Computed values

Within DFT-r2SCAN, EuSe2 [I4/mcm] is found to have a density of 6.57 g/cm³, a cohesive energy of 3.97 eV/atom and a states at Fermi level of 0.14 per eV per atom.

Within DFT-r2SCAN, CaZr3P4 [R-3m] is found to have a density of 4.59 g/cm³, a cohesive energy of 5.60 eV/atom and a states at Fermi level of 0.29 per eV per atom.

Within DFT-r2SCAN, NaHg2TaF6 [Fm-3m] is found to have a density of 6.34 g/cm³, an energy above competing phases of 133 meV/atom and a cohesive energy of 4.17 eV/atom.

Rb2Cu4Se3 [Fmmm] was studied in r²SCAN+rVV10, where its density equals 4.46 g/cm³, its energy above competing phases equals 225 meV/atom, its cohesive energy equals 3.32 eV/atom and its states at Fermi level equals 0.01 per eV per atom.